{"formula": "Na2CaP2S6·8H2O", "sg": "C2/c, no. 15", "xc": "r²SCAN+rVV10", "hull distance [meV per atom]": 12, "cohesive energy of the solid [eV per atom]": 3.69, "density [g/cc]": 1.90}
{"formula": "KY2NbO6", "sg": "C2/m, no. 12", "xc": "r2SCAN", "hull distance [meV per atom]": 13, "cohesive energy of the solid [eV per atom]": 6.57, "density [g/cc]": 4.84}
{"formula": "K3MnBrF6", "sg": "P4/mbm, no. 127", "xc": "r²SCAN+U", "hull distance [meV per atom]": 49, "density [g/cc]": 2.96}
{"formula": "C12H14Cl4N2Pt", "sg": "P-1", "xc": "r²SCAN+rVV10", "hull distance [meV per atom]": 154, "cohesive energy of the solid [eV per atom]": 4.66, "density [g/cc]": 2.45, "formation enthalpy with spin-orbit coupling [eV per atom]": -0.225}
{"formula": "Ba6Re2ON6", "sg": "R-3, no. 148", "xc": "r2SCAN", "hull distance [meV per atom]": 2, "cohesive energy of the solid [eV per atom]": 5.07, "density [g/cc]": 6.48, "formation enthalpy with spin-orbit coupling [eV per atom]": -1.140}
{"formula": "Cs2PaNp2S6", "sg": "C2/m, no. 12", "xc": "r²SCAN+rVV10", "hull distance [meV per atom]": 12, "cohesive energy of the solid [eV per atom]": 5.27, "density [g/cc]": 5.38, "formation enthalpy with spin-orbit coupling [eV per atom]": -1.898}
{"formula": "Li2GeBr4", "sg": "Fdd2, no. 43", "xc": "r²SCAN+rVV10", "hull distance [meV per atom]": 26, "cohesive energy of the solid [eV per atom]": 3.10, "density [g/cc]": 3.86}
{"formula": "MgMnUO6", "sg": "P42nm, no. 102", "xc": "r²SCAN+U", "hull distance [meV per atom]": 45, "density [g/cc]": 6.68}
{"formula": "CaLaMnCrO6", "sg": "Pc, no. 7", "xc": "r²SCAN+U", "hull distance [meV per atom]": 0.0, "density [g/cc]": 5.73}
{"formula": "Cs2S2O8 (cesium persulfate)", "sg": "P21/c, no. 14", "xc": "r2SCAN", "hull distance [meV per atom]": 66, "cohesive energy of the solid [eV per atom]": 4.09, "density [g/cc]": 3.45, "expt.": "density 3.47 g/cm³ (monoclinic)"}
{"formula": "K6OBr4", "sg": "R-3c", "xc": "r²SCAN+rVV10", "hull distance [meV per atom]": 0.0, "cohesive energy of the solid [eV per atom]": 3.08, "density [g/cc]": 2.75}
{"formula": "C24H18Cu2I2N4O3", "sg": "C2, no. 5", "xc": "r²SCAN+rVV10", "hull distance [meV per atom]": 227, "cohesive energy of the solid [eV per atom]": 5.13, "density [g/cc]": 2.38, "formation enthalpy with spin-orbit coupling [eV per atom]": -0.111}
{"formula": "Tl2USe2S2", "sg": "Immm, no. 71", "xc": "r²SCAN+rVV10", "hull distance [meV per atom]": 129, "cohesive energy of the solid [eV per atom]": 4.03, "density [g/cc]": 7.45, "formation enthalpy with spin-orbit coupling [eV per atom]": -0.838}
{"formula": "Cs3NaW2O8", "sg": "P-3m1, no. 164", "xc": "r2SCAN", "hull distance [meV per atom]": 7, "cohesive energy of the solid [eV per atom]": 5.35, "density [g/cc]": 5.27, "formation enthalpy with spin-orbit coupling [eV per atom]": -2.354}
{"formula": "CoPtCl6", "sg": "C2/c, no. 15", "xc": "r²SCAN+U+rVV10", "hull distance [meV per atom]": 0.0, "density [g/cc]": 4.29, "formation enthalpy with spin-orbit coupling [eV per atom]": -0.805}
{"formula": "Bi4MgO8", "sg": "P1, no. 1", "xc": "r2SCAN", "hull distance [meV per atom]": 101, "cohesive energy of the solid [eV per atom]": 3.95, "density [g/cc]": 8.10, "formation enthalpy with spin-orbit coupling [eV per atom]": -1.230}